First-principles data

tetragonal VHfN<sub>2</sub> (P4/mmm) by MACE-MPA-0 (machine-learned potential) (remark: not the ground state) → unit cell volume 41.93 Å³, number of formula units Z 1, volume per atom 10.48 Å³
monoclinic ZrSnP<sub>2</sub>O<sub>8</sub> (C2/m) by r²SCAN → unit cell volume (Z = 2) 336.5 Å³
NaCl-type CdS by GGA-PBE → volume of the conventional unit cell (8 atoms) 166.7 Å³
Sc3Rh2Hg3 (P-62m) by r²SCAN → volume of the conventional unit cell 153.8 Å³, number of atoms in the cell 8
NaBeAs (P63/mmc) by GGA-PBEsol → volume of the conventional unit cell (Z = 2) 110.9 Å³
rhombohedral GaZn<sub>2</sub>SbO<sub>6</sub> (R3) by r²SCAN → conventional cell volume (hexagonal axes) 312.9 Å³, number of atoms in the cell 30, volume per atom 10.43 Å³
monoclinic Ni<sub>2</sub>Pd<sub>4</sub>Si<sub>5</sub>Ge<sub>3</sub> (Cm) by GGA-PBEsol → unit cell volume 420.2 Å³, number of formula units Z 2
La2AgPb (Fm-3m) by GGA-PBEsol → unit-cell volume (16 atoms) 461.0 Å³